First-principles data

compound & space group & theory & avg. Bader charge (Ir) [e] & avg. Bader charge (Cu) [e] \\
\hline
IrCu3 & P4/nmm & r²SCAN & -0.15 & 0.05 \\